First-principles data

CsPmMnBr6 [P312] by DFT-HSE06 (remark: 4f moments left out) => maximum absolute local magnetic moment on Mn (atomic-sphere integration) 4.58 Bohr magnetons
C14 W2Ni3Si by DFT-r2SCAN => average Bader volume of W 14.5 Å3, average Bader volume of Ni 10.7 Å3, average Bader volume of Si 11.0 Å3
Ca2Mg3Cu2 [C2/m] by DFT-r2SCAN => DOS within ~0.2 eV of E_F 0.454 states/eV per atom
C8H6Br2Cl2CuN4 [P21/c] by r2SCAN+rVV10 => vibrational free energy at 50 K 165 meV/atom, vibrational free energy at 100 K 163 meV/atom, vibrational free energy at 200 K 153 meV/atom, vibrational free energy at 298 K 139 meV/atom, vibrational free energy at 600 K 72 meV/atom, vibrational free energy at 1000 K -59 meV/atom
SrCaMgSbP [Cmc21] by DFT-HSE06 => optical dielectric constant 7.78, n 2.79, birefringence magnitude 0.071, sub-gap reflectivity R 0.223, electronic polarizability α_e 23.4 Å³ per formula unit
hcp Os(10-11)/tetragonal Cu2ZnGeSe4(103) interface by r2SCAN+rVV10 (remark: this method failed a lab check: work of separation) => work of interfacial separation 3.06 J/m²
CaAg2NpS4 [I-4m2] by DFT-r2SCAN => VB effective density of states at 300 K 5.5e+19 cm^-3, ΔE to next VB (same spin) 0.01 eV, energy distance to the opposite-spin VBM 0.02 eV
Sr0.9Zr0.1O1.1 gate dielectric on 4H-SiC by dielectric-dependent PBE0 (remark: a learned potential made the glass) => calculated band gap of the dielectric 4.45 eV
KSrRhCl6 [P-31c] by r2SCAN+rVV10 => energy above the hull (EAH) 69 meV/atom, E_coh per atom 3.69 eV atom⁻¹, D_calc 2.88 g/cm^3
PdRhTiSe4 [Cm] by DFT-r2SCAN (remark: metallic, and in good metals electrons carry most of the heat) => bulk/shear modulus ratio 4.85, speed of longitudinal sound waves 3.90 km/s, transverse acoustic velocity 1.57 km/s, average sound velocity 1.77 km/s, Debye temp. 197 K, minimum lattice contribution to the thermal conductivity 0.54 W m⁻¹ K⁻¹
YPt2In [Fm-3m] by SevenNet-0 (machine-learned potential) => atomic volume 19.8 Å^3/atom
Ga4SeS3 [Cm] by PET-MAD-S 1.6+D3(BJ) (machine-learned potential) => Voigt–Reuss–Hill shear modulus 21.45 GPa, E_VRH 54.08 GPa, Poisson's ratio (Voigt–Reuss–Hill average) 0.261